First-principles data

Formula, Space group, Method, Result
inverse trirutile Cr2TeO6, -, r2SCAN+U, unit cell volume (Z = 2) 187.7 Å³
orthorhombic GeGa2O4, No. 40, MACE-MPA-0 (machine-learned potential), volume of the conventional unit cell (28 atoms) 433.0 Å³
orthorhombic BaY2S4, No. 63, r2SCAN, unit cell volume (Z = 4) 727.2 Å³
tetragonal IrPtAl2, No. 123, optB88-vdW, unit cell volume (Z = 1) 57.00 Å³; volume per atom 14.25 Å³
Ru2CoPd, P4/mmm, PET-OMat-S (machine-learned potential), conventional cell volume 53.42 Å³; number of formula units Z 1
monoclinic PdSe2, No. 15, r2SCAN+rVV10, conventional cell volume (Z = 4) 245.0 Å³
RbK2AlF6, Fm-3m, r2SCAN, conventional cell volume 677.6 Å³; number of atoms in the cell 40
tetragonal CrIr6Pd, No. 123, r2SCAN, unit cell volume 113.0 Å³; number of atoms in the cell 8
tetragonal Li2SrSiO4, No. 121, PBEsol, unit cell volume (16 atoms) 176.3 Å³
cubic FePtPd2, No. 225, PET-OMat-S (machine-learned potential), unit-cell volume 240.2 Å³; number of atoms in the cell 16
CaPtP2, Cmcm, r2SCAN+rVV10, volume of the unit cell (16 atoms) 302.1 Å³
tetragonal HfAu4, No. 87, r2SCAN, conventional cell volume 178.2 Å³; number of atoms in the cell 10
monoclinic Li2SiS3, No. 9, SevenNet-0 (machine-learned potential), unit-cell volume 483.1 Å³; number of formula units Z 4
orthorhombic Mn5Co6As, No. 65, r2SCAN, volume of the conventional unit cell (24 atoms) 277.7 Å³
tetragonal FeIn, No. 123, PBEsol, unit cell volume 30.74 Å³; number of atoms in the cell 2
orthorhombic Li4MgAl, No. 71, r2SCAN, volume of the conventional unit cell (Z = 2) 215.5 Å³; volume per atom 17.96 Å³